Calculated properties

Compound, Space group, Case, Theory, Result
NaV₃(PO₄)₃, Ima2, -, HSE06 hybrid DFT, calculated minimum direct band gap 0.26 eV
Li2MnInS4, P2/m, -, r2SCAN meta-GGA, normalized first moment of the occupied S 3p projected density of states about EF -2.91 eV
barium thioaluminate, Cccm, at 300 K, r2SCAN+rVV10, median MFP of heat-carrying phonons 18 nm; median speed of heat-carrying phonons 2.6 km s⁻¹; median relaxation time of heat-carrying phonons 6.5 ps
InBr2F, Immm, -, HSE06 hybrid DFT, calculated VBM–CBM gap 3.72 eV
W₃V, Cmmm, -, PBEsol+SOC, D(E) averaged from about 0.2 eV below to about 0.2 eV above EF 0.474 states/eV per atom
SrZnSb, C2/m, -, r2SCAN+rVV10, "Sr rms displacement from equilibrium along a, ⟨u_a²⟩^(1/2), at 298 K 0.096 Å; rms displacement of Sr along the b axis at 298 K 0.117 Å; Sr c-axis RMS displacement at 298 K 0.112 Å; Zn rms displacement from equilibrium along a, ⟨u_a²⟩^(1/2), at 298 K 0.110 Å; rms displacement of Zn along the b axis at 298 K 0.113 Å; Zn c-axis RMS displacement at 298 K 0.124 Å"
P63/mmc Cr2AlC(0001) on P63/mmc V2AlC(0001), -, -, r2SCAN+rVV10, work per unit area to separate the interface into two free surfaces 6.63 J/m^2; shortest nearest-neighbour distance across the interface 2.67 Å; work function difference (Cr₂AlC minus V₂AlC) -0.237 eV
Cu₅Ag, Cmmm, -, r2SCAN meta-GGA, interband contribution to ε2 at 3 eV 6.3; interband contribution to ε2 at 5 eV 5.9